Simulation summary

GeTiO3 (R-3) by DD-r2SCANH -> calculated bandgap energy 2.33 eV
fcc Au, diffusion of Au-site Co via Au vacancies by r2SCAN meta-GGA -> ΔE<sub>m</sub> for 3D migration 0.60 eV, maximum E<sub>saddle</sub> among steps that move the dopant 0.60 eV, Q<sub>d</sub> 1.04 eV, formation energy ΔE<sub>f</sub> per vacancy 0.46 eV, solute-vacancy binding energy (positive = attractive) 0.01 eV; vs measured: Au (Fm-3m): activation energy of diffusion = 1.82 eV (for Co)
zircon-type HfSiO<sub>4</sub>, P<sub>Si</sub>-Ti<sub>Hf</sub> associate by HSE06 hybrid DFT -> complex binding energy (isolated defects minus complex) for Fermi energy at the valence band edge 0.01 eV, complex binding energy (isolated defects minus complex) for Fermi energy at mid-gap 0.38 eV, complex binding energy (isolated defects minus complex) for neutral pair from neutral constituents 3.43 eV
Ta<sub>3</sub>W<sub>2</sub>V (P4/mmm, tetragonal) by DFT (PBEsol) -> lowest zone-center optical phonon frequency (negative if imaginary) 66.26 cm-1